Calculated properties

1. Al5N3As2 [I-4m2]: PBEsol volume of the conventional unit cell (Z = 2) 288.0 Å³, volume per atom 14.40 Å³
2. monoclinic AgRhPd [No. 10]: PBEsol volume of the conventional unit cell 88.96 Å³, number of formula units Z 2
3. LiCo2AlO4 [C2/m]: MACE-MPA-0 (machine-learned potential) volume of the conventional unit cell (Z = 2) 143.8 Å³, volume per atom 8.988 Å³
4. tetragonal TlLiTe [No. 129]: r2SCAN+rVV10 volume of the conventional unit cell 168.9 Å³, number of atoms in the cell 6, volume per atom 28.15 Å³
5. trigonal PdFeAgF6 [No. 149]: r2SCAN+U volume of the conventional unit cell 129.9 Å³, number of formula units Z 1, volume per atom 14.43 Å³
6. SiSn [P3m1]: GFN1-xTB (tight binding) volume of the conventional unit cell 219.4 Å³, number of atoms in the cell 8
7. monoclinic Ti2Tl2O7 [No. 12]: PBEsol volume of the conventional unit cell (22 atoms) 320.4 Å³, volume per atom 14.56 Å³
8. trigonal ordered Mg0.5Hg0.5Se0.5Te0.5 [No. 156]: r2SCAN volume of the conventional unit cell 125.7 Å³, number of atoms in the cell 4
9. trigonal Pd3P2Se6S2 [No. 164]: r2SCAN+rVV10 volume of the conventional unit cell (13 atoms) 325.4 Å³
10. 2H-WSSe [No. 186]: PET-MAD-S 1.6+D3(BJ) (machine-learned potential) volume of the conventional unit cell 115.5 Å³, number of formula units Z 2
11. ilmenite NiTiO3 [R-3]: PBE volume of the conventional unit cell (hexagonal axes) 306.7 Å³, number of atoms in the cell 30
12. monoclinic Sc3AsSe6 [No. 12]: r2SCAN+rVV10 volume of the conventional unit cell (40 atoms) 970.4 Å³, volume per atom 24.26 Å³
13. Na2Mn4Cl11 [C2/m]: r2SCAN+U volume of the conventional unit cell 812.3 Å³, number of atoms in the cell 34
14. tetragonal Sn4PdNiOs2Ta4 [No. 82]: PBEsol volume of the conventional unit cell (24 atoms) 459.0 Å³, volume per atom 19.13 Å³
15. BaCu3Ga2 [Cmcm]: r2SCAN volume of the conventional unit cell 441.4 Å³, number of formula units Z 4, volume per atom 18.39 Å³
16. perovskite-type Rh3TbB: r2SCAN volume of the conventional unit cell 72.80 Å³, number of formula units Z 1
17. AsP [R3m]: r2SCAN+rVV10 volume of the conventional unit cell (hexagonal axes) 162.8 Å³, number of atoms in the cell 6
18. Rh2PtCoAl4 [R-3m]: OFR2 volume of the conventional unit cell (hexagonal axes, Z = 3) 313.2 Å³
19. monoclinic V2O11S2 [No. 15]: r2SCAN+rVV10 volume of the conventional unit cell 717.0 Å³, number of atoms in the cell 60
20. rhombohedral Tl4HgP4Te [No. 160]: MACE-MPA-0 (machine-learned potential) volume of the conventional unit cell (hexagonal axes, Z = 3) 882.1 Å³, volume per atom 29.40 Å³
21. orthorhombic ThTe3 [No. 63]: rev-vdW-DF2 volume of the conventional unit cell (Z = 4) 506.7 Å³, volume per atom 31.67 Å³
22. hexagonal ScYCSe [No. 186]: OFR2 volume of the conventional unit cell 143.6 Å³, number of formula units Z 2
23. Ni2PI [Pmn21]: PBE volume of the conventional unit cell 149.2 Å³, number of atoms in the cell 8
24. trigonal BTe [No. 164]: PBEsol+D3(BJ) volume of the conventional unit cell (4 atoms) 76.91 Å³, volume per atom 19.23 Å³
25. FeOCl-type ZrNI: HSE06+D3 volume of the conventional unit cell 147.8 Å³, number of atoms in the cell 6
26. hexagonal InLu2 [No. 194]: r2SCAN volume of the conventional unit cell (6 atoms) 155.7 Å³
27. orthorhombic Pd5Hf [No. 65]: rev-vdW-DF2 volume of the conventional unit cell 188.6 Å³, number of formula units Z 2
28. Sc2S [Pnma]: r2SCAN volume of the conventional unit cell 676.1 Å³, number of formula units Z 12
29. tetragonal Zn2AgBS4 [No. 82]: r2SCANh volume of the conventional unit cell 288.0 Å³, number of formula units Z 2
30. triclinic AsTeSe2 [No. 1]: r2SCAN+rVV10 volume of the conventional unit cell (Z = 2) 261.4 Å³, volume per atom 32.67 Å³
31. Bi3Al5O12 [Ia-3d]: r2SCAN volume of the conventional unit cell (Z = 8) 1846 Å³
32. tetragonal GeScSbS4 [No. 119]: PBE volume of the conventional unit cell 311.7 Å³, number of atoms in the cell 14